Computed values

Formula	Space group	Functional	Result
Zr3Te2Se	R32	r²SCAN	volume of the unit cell (hexagonal axes) 412.8 Å³; number of atoms in the cell 18; volume per atom 22.93 Å³
Hf2 Ni12 Si7	P-3	r²SCAN+rVV10	unit-cell volume 252.6 Å³; number of formula units Z 1; volume per atom 12.03 Å³
Co2 Cu1 Hf4	R-3m	GAM	unit cell volume (hexagonal axes, 21 atoms) 369.0 Å³
Ca1 Hf2 O6 Pb1	Pmm2	GGA-PBEsol	cell volume V (Z = 1) 137.9 Å³; volume per atom 13.79 Å³
Ge1 Mg2 S4	I-4	r²SCAN	volume of the unit cell 320.3 Å³; number of formula units Z 2
chalcopyrite ZnGeAs2	I-42d	PET-OMAD-S+D3(BJ) (machine-learned potential)	cell volume V (Z = 4) 347.5 Å³
Cd3 In2 Se6	R3	r²SCAN	unit-cell volume (hexagonal axes, 33 atoms) 975.1 Å³
Sn2SSe	R-3m	GGA-PBE	unit cell volume (hexagonal axes) 316.6 Å³; number of formula units Z 3